First-principles data

Q: What does r2SCAN give for hexagonal CeZnTl (space group P63/mmc)?
A: The net magnetic moment μ is 0.0 μ_B/atom.

Q: What does r2SCAN give for monoclinic Fe5Ga (space group C2/m)?
A: The net magnetic moment μ is 2.1 μ_B/atom.

Task: estimate the r2SCAN result for LiCaCuGeSe4 (space group I-4).
Answer: net magnetic moment μ 0.0 μ_B/atom

Task: estimate the r²SCAN+rVV10 result for rhombohedral TlGaO2 (space group R32).
Answer: net magnetic moment μ 0.0 μ_B/atom